Calculated properties

Q: What does PBEsol+D3 give for Be₂Zn₂STe₃ [P-4m2, no. 115]?
A: The unit cell volume (8 atoms) is 177.1 Å³.

Task: estimate the r2SCAN+U result for KU₂O₆ [P4mm, no. 99].
Answer: unit cell volume 151.7 Å³ and number of formula units Z 1

Task: estimate the vdW-DF2 result for K₃RbGe₂As₄ [Cm, no. 8].
Answer: unit cell volume (20 atoms) 687.1 Å³

Task: estimate the rigid-ion Morse (force field) result for Ba2ZrSnO6 [Fm-3m].
Answer: unit cell volume 575.8 Å³ and number of formula units Z 4

Task: estimate the PET-OMAD-S (machine-learned potential) result for Cu₄In₃GaO₈ [P2/m, no. 10].
Answer: unit cell volume 207.2 Å³ and number of formula units Z 1

Task: estimate the r2SCAN+U result for NaLa₄NiO₈ [C2/m, no. 12].
Answer: unit cell volume (Z = 2) 388.9 Å³

Task: estimate the PBEsol result for Co2NiGa3 [P4/mmm].
Answer: unit cell volume 69.62 Å³ and number of atoms in the cell 6

Task: estimate the PBE result for Mo₃Ag [Cmmm, no. 65].
Answer: unit cell volume (8 atoms) 129.7 Å³

Q: What does LDA give for LiBH4 [Pnma]?
A: The unit cell volume is 184.3 Å³ and the number of atoms in the cell is 24.

Q: What does PBE give for HfGeO₄ [P-42₁m, no. 113]?
A: The unit cell volume (Z = 2) is 134.7 Å³ and the volume per atom is 11.22 Å³.

Q: What does LDA give for PdIn [Pm-3m, no. 221]?
A: The unit cell volume is 33.23 Å³ and the number of formula units Z is 1.

Q: What does PET-OMat-S (machine-learned potential) give for LaAg₃Ga [Cm, no. 8]?
A: The unit cell volume is 218.3 Å³ and the number of formula units Z is 2.